DFT results

vdW-DF gives Mg$_{2}$SSe in R$\bar{3}$m a unit cell volume (hexagonal axes) of 243.8 Å³, a number of formula units Z of 3 and a volume per atom of 20.32 Å³.
DFT (r2SCAN) gives Ca$_{2}$CdCuO$_{4}$ in Cmmm a unit cell volume (Z = 2) of 207.9 Å³.
PET-OMat-S (machine-learned potential) predicts that ZrIn$_{2}$Ga in I4/mmm has a unit-cell volume of 167.5 Å³ and a number of formula units Z of 2.
hybrid DFT (HSE06) predicts that CuAl$_{3}$Sb$_{2}$Te$_{2}$ in P$\bar{4}$m2 has a volume of the conventional unit cell (Z = 1) of 228.1 Å³.
GFN1-xTB (tight binding) predicts that Ga$_{5}$AlN$_{6}$ in P3m1 has a unit cell volume (Z = 1) of 154.3 Å³ and a volume per atom of 12.86 Å³.
DFT (r2SCAN) gives RuO(SO$_{4}$) in C2/c a unit cell volume (Z = 4) of 322.0 Å³.
DFT (r2SCAN) predicts that TiCr3Mn2B4 in Amm2 has a conventional cell volume (20 atoms) of 188.0 Å³.
MACE-MPA-0 (machine-learned potential) gives YbCu2 in I41/amd (remark: doubtful) a unit cell volume of 198.9 Å³ and a number of formula units Z of 4.